DFT results

- YNiB4 in I4/mmm: DFT (r2SCAN) volume of the unit cell 480.0 Å³, number of formula units Z 8
- NiFe in Pm-3m: DFT-PBE conventional cell volume 23.37 Å³, number of atoms in the cell 2
- CdSiN2 in P3m1: DFT-PBE unit-cell volume (Z = 1) 49.88 Å³, volume per atom 12.47 Å³
- Pb2SSe in R-3m: PET-MAD-S 1.6 (machine-learned potential) unit cell volume (hexagonal axes) 337.5 Å³, number of formula units Z 3, volume per atom 28.13 Å³
- BaAu2InSn in P4/nmm: DFT (r2SCAN) volume of the conventional unit cell 265.8 Å³, number of atoms in the cell 10
- YPt2B in P6_222: DFT (r2SCAN) volume of the unit cell (Z = 3) 195.2 Å³
- Gd2Ru3Os2Ga9 in I4mm: DFT (r2SCAN) unit-cell volume 508.2 Å³, number of formula units Z 2, volume per atom 15.88 Å³
- SrZnOTe in P6_3mc: DFT (r2SCAN) unit cell volume (8 atoms) 187.8 Å³
- La2NiCuSi4 in Amm2: DFT (r2SCAN) unit-cell volume (16 atoms) 292.9 Å³
- Zr6Cr3Ir2Pt in Cmmm: DFT (r2SCAN) conventional cell volume (Z = 2) 425.0 Å³, volume per atom 17.71 Å³
- K4Br3Cl in Pm-3m: PET-OMAD-S (machine-learned potential) cell volume 272.3 Å³, number of formula units Z 1
- BaBi3 in Pm-3m: PET-OMAD-S (machine-learned potential) cell volume V 129.6 Å³, number of atoms in the cell 4
- rock-salt CdTe in Fm-3m: rSCAN cell volume (8 atoms) 226.1 Å³, volume per atom 28.27 Å³
- Nb2V3Al in R-3m: DFT-PBEsol conventional cell volume (hexagonal axes, Z = 3) 267.7 Å³
- MgZn4S5 in P3m1: DFT (r2SCAN) unit-cell volume 403.8 Å³, number of formula units Z 2, volume per atom 20.19 Å³
- Ba3In2O6 in I4/mmm: CHGNet 0.3.0+D3(BJ) (machine-learned potential) unit cell volume 388.5 Å³, number of formula units Z 2
- Mg2Ag8Sn in C2/m: DFT (r2SCAN) unit cell volume (Z = 2) 396.4 Å³
- NaLiO8Cl2 in Amm2: SCAN (remark: doubtful: the cell isn't fully relaxed) unit-cell volume 289.6 Å³, number of formula units Z 2
- BaGd2CoO5 in Immm: DFT-PBE unit cell volume (Z = 2) 257.4 Å³, volume per atom 14.30 Å³
- MgYRhCu in F-43m: LAK unit cell volume (Z = 4) 300.2 Å³
- La2AuCuSe4 in Pma2: DFT-PBEsol cell volume 373.9 Å³, number of atoms in the cell 16
- MgLaCuZn in F-43m: SCAN unit cell volume (16 atoms) 332.3 Å³
- Ti2RuFe in P4/mmm: MACE-MPA-0 (machine-learned potential) conventional cell volume 55.35 Å³, number of atoms in the cell 4
- HgCd2ZnSe4 in I-42m: hybrid DFT (HSE06) unit cell volume 439.7 Å³, number of formula units Z 2
- BaCo3Cu2 in P6/mmm: HSEsol unit cell volume 97.88 Å³, number of atoms in the cell 6
- CdAlGaSe2Te2 in C2: OFR2 volume of the conventional unit cell (Z = 2) 400.7 Å³
- Mn11ScGe11O33(BO3) in P1: hybrid DFT (HSE06) unit cell volume 712.8 Å³, number of atoms in the cell 60, volume per atom 11.88 Å³
- AlCu in P4/mmm: DFT-PBEsol unit cell volume (Z = 1) 26.06 Å³, volume per atom 13.03 Å³
- V2CuAl in I4/mmm: PET-OMAD-S (machine-learned potential) volume of the conventional unit cell (Z = 2) 102.8 Å³
- ZrSi3O8 in Fmm2: SevenNet-l3i5 (machine-learned potential) unit cell volume (48 atoms) 1008 Å³
- Cs2La2Ti3O10 in I4/mmm: r2SCAN+U+rVV10 cell volume V (Z = 2) 486.9 Å³, volume per atom 14.32 Å³
- Zn4Fe4Rh3VO16 in C2/m: r2SCAN+U unit cell volume 605.4 Å³, number of formula units Z 2